formula; space group; theory; remark; result
vanadium digermanide; No. 180; MS-PBEl; -; "cell volume V 129.6 Å³; number of atoms in the cell 9"
BaHOBr; No. 186; HSE06 hybrid DFT; -; "cell volume (8 atoms) 191.7 Å³; volume per atom 23.96 Å³"
Fe7AlN2; No. 123; PET-OMat-S (machine-learned potential); -; "conventional cell volume 106.7 Å³; number of formula units Z 1"
GaBP2; P-4m2; PET-OMat-S (machine-learned potential); -; "volume of the unit cell (Z = 1) 63.65 Å³; volume per atom 15.91 Å³"
HgPb3S2Se2; No. 25; r2SCAN meta-GGA; -; "conventional cell volume 213.5 Å³; number of atoms in the cell 8; volume per atom 26.69 Å³"
MgV2F6; No. 12; HSE06+D3(BJ); not the ground state; unit cell volume (18 atoms) 219.0 Å³
ordered Sc0.5In0.5N; No. 74; r2SCAN meta-GGA; -; unit cell volume (32 atoms) 384.8 Å³
Rb2CdBr3Cl; Immm; r2SCAN+rVV10; -; volume of the conventional unit cell (Z = 2) 477.7 Å³
Cs2MoCl4IBr; I4mm; r2SCAN meta-GGA; -; "unit cell volume 605.9 Å³; number of formula units Z 2"
C40 chromium disilicide; -; SevenNet-0 (machine-learned potential); -; "unit cell volume (9 atoms) 107.0 Å³; volume per atom 11.89 Å³"
NaIn2GaBr4; P2/m; DFT (PBEsol); -; unit-cell volume (Z = 1) 246.7 Å³
La2Ni2O5; No. 84; HSE06 hybrid DFT; -; "volume of the conventional unit cell 235.1 Å³; number of formula units Z 2"
SrZnGe; No. 187; DFT (PBEsol); -; unit cell volume (Z = 1) 72.00 Å³
hexagonal close-packed silver; -; PET-OMat-S (machine-learned potential); -; "cell volume V 35.70 Å³; number of atoms in the cell 2"
C4H7BrINS2; No. 9; rVV10; -; "cell volume 889.4 Å³; number of atoms in the cell 64; volume per atom 13.90 Å³"
SnO2; P3121; DFT (PBE); -; "volume of the conventional unit cell 165.2 Å³; number of atoms in the cell 9; volume per atom 18.36 Å³"
In4IBrCl2; No. 10; r2SCAN+rVV10; -; "conventional cell volume 248.6 Å³; number of atoms in the cell 8"
MgTiIrGa; No. 216; SevenNet-l3i5 (machine-learned potential); -; volume of the unit cell (16 atoms) 239.8 Å³
Ti4NbW3Cu4; No. 25; MACE-MPA-0 (machine-learned potential); -; "cell volume V 180.9 Å³; number of atoms in the cell 12"
CdPa2O6; No. 71; r2SCAN meta-GGA; -; "unit cell volume (Z = 2) 233.3 Å³; volume per atom 12.96 Å³"
InAlSeS; No. 156; r2SCAN+D3(BJ); -; cell volume V (4 atoms) 101.4 Å³
monoclinic hafnium oxide; -; r2SCAN meta-GGA; -; volume of the conventional unit cell (Z = 4) 136.5 Å³
Sc6ZnS2; P-6; DFT (PBEsol); -; "conventional cell volume (Z = 1) 165.0 Å³; volume per atom 18.34 Å³"
ordered Cd0.75Zn0.25Se; No. 6; DFT (PBEsol); -; unit-cell volume (8 atoms) 213.5 Å³
CTeO5; No. 14; r2SCAN meta-GGA; -; conventional cell volume (Z = 4) 445.2 Å³
UWN4; No. 123; HSE12; -; unit cell volume (6 atoms) 63.78 Å³
AlGaPAs; Pmc21; vdW-DF; -; "unit-cell volume 187.1 Å³; number of formula units Z 2"
AgScV2O7; No. 5; r2SCAN meta-GGA; -; cell volume (Z = 2) 300.5 Å³
SrAg3; No. 221; DFT (PBEsol); -; unit cell volume (4 atoms) 88.19 Å³
Ni3IrPt4; No. 139; DFT (PBEsol); -; "conventional cell volume 213.5 Å³; number of atoms in the cell 16"
InAlB2Sb2P2; No. 25; GAM; -; "unit cell volume 162.4 Å³; number of atoms in the cell 8"
WMoSe6; Amm2; vdW-DF-cx; -; "unit-cell volume 383.0 Å³; number of formula units Z 2"